DFT results

compound	functional	remark	constant-volume specific heat (harmonic approximation, 500 K) [J/(g K)]	constant-volume specific heat (harmonic approximation, 600 K) [J/(g K)]
amorphous iron-gallium-zirconium-boron (68 at.% Fe, 12 at.% Ga, 6 at.% Zr and 14 at.% B)	r²SCAN	a learned potential made the glass	0.446	0.452
amorphous Hf$_{20.8}$Lu$_{15.8}$Al$_{5}$O$_{29.2}$N$_{29.2}$	r2SCAN+rVV10	a learned potential made the glass	0.297	0.307